{"formula": "Br₆InPuSr", "sg": "P3̄1c", "xc": "HSE06", "theoretical minimum direct band gap [eV]": 2.73}
{"formula": "BiF₆Tl", "sg": "R3̄m", "xc": "QSGW", "theoretical minimum vertical band gap [eV]": 6.382}
{"formula": "BaAg2SnSeS3", "sg": "P1", "xc": "r²SCAN+rVV10", "distance between the nearest tin and sulfur atoms [Å]": 2.40, "distance between the nearest silver and sulfur atoms [Å]": 2.45, "distance between the nearest tin and selenium atoms [Å]": 2.53, "distance between the nearest barium and sulfur atoms [Å]": 3.30}
{"formula": "Li₂NiO₈Sn₃", "sg": "R3̄m", "xc": "r²SCAN+U", "magnetic moment [μB/atom]": 0.00}
{"formula": "Pm-3m TbHg(100) on C2/m Ga2O3(100)", "xc": "r²SCAN+rVV10", "remark": "this method failed a lab check: work of separation", "work of separation W_sep [J/m2]": 2.70}
{"formula": "CaFeO₇P₂", "sg": "P2₁/c", "xc": "HSE06", "theoretical bandgap energy [eV]": 4.11}
{"formula": "AlInLa", "sg": "Immm", "xc": "r²SCAN", "Bader volume averaged over La sites [Å^3]": 25.8, "Bader volume averaged over In sites [Å^3]": 34.6, "Bader volume averaged over Al sites [Å^3]": 22.4}
{"formula": "Am2Ge2O7", "sg": "Fd-3m", "xc": "r²SCAN", "distance between the nearest germanium and oxygen atoms [Å]": 1.93, "distance between the nearest americium and oxygen atoms [Å]": 2.19}
{"formula": "non-crystalline Se-Ge-Te (26 at.% Ge and 5 at.% Te, balance Se)", "xc": "r²SCAN+rVV10", "remark": "a learned potential made the glass", "mass density ρm [g/cm3]": 4.20}
{"formula": "AlGeO₃", "sg": "P3̄1m", "case": "temp. 300 K", "xc": "r²SCAN", "50% thermal conductivity accumulation frequency [cm^-1]": 79, "90% thermal conductivity accumulation frequency [cm^-1]": 193}
{"formula": "Hf₃O₈Sn", "sg": "P2", "case": "Pm dopant on a Hf site, 1c site (0.5, 0.5, 0), most favorable growth conditions for this defect", "xc": "r²SCAN with HSE06 band edges", "defect formation energy at the valence band maximum (q = +1) [eV]": 2.84, "defect formation energy at the valence band maximum (q = 0) [eV]": 2.78, "defect formation energy at the valence band maximum (q = -1) [eV]": 3.81}
{"formula": "Bi₂BrO₄Yb", "sg": "P4/mmm", "case": "temp. 600 K", "xc": "r²SCAN", "median speed of the phonons responsible for heat conduction along the easiest heat-flow direction [km s⁻¹]": 2.0, "κ-weighted median phonon lifetime for transport along the most conductive direction [ps]": 5.9}
{"formula": "LiO₂Rh", "sg": "Fd3̄m", "case": "electrons", "xc": "HSE06+SOC", "600 K Seebeck coefficient when doped to 1e+18 carriers per cubic centimeter [μV/K]": -742, "600 K Seebeck coefficient when doped to 1e+19 carriers per cubic centimeter [μV/K]": -544, "600 K Seebeck coefficient when doped to 1e+20 carriers per cubic centimeter [μV/K]": -347, "600 K Seebeck coefficient when doped to 1e+21 carriers per cubic centimeter [μV/K]": -162}
{"formula": "C₁₀H₁₆O₁₀Zn", "sg": "P1̄", "case": "holes", "xc": "HSE06+SOC", "remark": "The holes are so heavy that they may hop rather than move in bands, which the calculation assumes", "600 K Seebeck coefficient when doped to 1e+18 carriers per cubic centimeter [μV/K]": 724, "600 K Seebeck coefficient when doped to 1e+19 carriers per cubic centimeter [μV/K]": 526, "600 K Seebeck coefficient when doped to 1e+20 carriers per cubic centimeter [μV/K]": 327, "600 K Seebeck coefficient when doped to 1e+21 carriers per cubic centimeter [μV/K]": 124}
{"formula": "Cd4OF6", "sg": "P42/nmc", "xc": "r²SCAN", "magnetic moment [μB/atom]": 0.00}
{"formula": "Ag₃AsK₃Sb", "sg": "R3m", "xc": "r²SCAN", "median of the energy distribution of optical transitions [eV]": 3.194}
{"formula": "CaIn₂P₂", "sg": "P6₃/mmc", "xc": "r²SCAN", "band center of the strongest IR absorption [cm^-1]": 259, "integrated IR intensity (strongest peak) [km/mol]": 1935, "total IR intensity [km/mol]": 3027, "frequency of the highest polar LO mode [cm^-1]": 328}
{"formula": "Ag₂GeS₂Te", "sg": "Imm2", "xc": "HSE06+SOC", "undoped a-axis Seebeck coefficient at 600 K [μV/K]": -308, "undoped a-axis Seebeck coefficient at 900 K [μV/K]": -328, "Sb (undoped, 600 K) [μV/K]": -736, "Sb (undoped, 900 K) [μV/K]": -487, "undoped c-axis Seebeck coefficient at 600 K [μV/K]": -285, "undoped c-axis Seebeck coefficient at 900 K [μV/K]": -78}
{"formula": "P6₃/mmc Co(0001)/Pm3̄m ScAl₃(111), lattice match 3", "xc": "r²SCAN+rVV10", "work of separation W_sep [J/m2]": 3.54, "shortest distance across the interface [Å]": 2.35, "contact potential Vc [eV]": 0.628}
{"formula": "C₂₆H₁₂S₈", "sg": "P1̄", "xc": "vdW-DF", "theoretical minimum vertical band gap [eV]": 1.462}
{"formula": "NiS₈Ta₄", "sg": "P6₃/mmc", "xc": "r²SCAN", "fractional change in magnetic moment per fractional change in volume": 0.83, "bulk modulus [GPa]": 78.1}
{"formula": "K₂Se₂", "sg": "P6̄2m", "case": "holes", "xc": "HSE06+SOC", "900 K Seebeck coefficient when doped to 1e+18 carriers per cubic centimeter [μV/K]": 726, "900 K Seebeck coefficient when doped to 1e+19 carriers per cubic centimeter [μV/K]": 530, "900 K Seebeck coefficient when doped to 1e+20 carriers per cubic centimeter [μV/K]": 335, "900 K Seebeck coefficient when doped to 1e+21 carriers per cubic centimeter [μV/K]": 164}
{"formula": "AlCrS₃", "sg": "Cmc2₁", "xc": "r²SCAN+rVV10 shifted to the HSE06 gap", "theoretical excess of the optical onset over the energy gap [eV]": 0.35, "absorption threshold for vertical transitions at α = 10 μm⁻¹ [eV]": 2.89, "direct absorption coefficient at 589 nm [per μm]": 0.00, "ideal PCE at 0.5 μm absorber thickness (direct transitions only) [%]": 10.9}
{"formula": "UCoAl", "sg": "P-62m", "xc": "r²SCAN", "mean interband ε″ (800–2500 nm)": 41}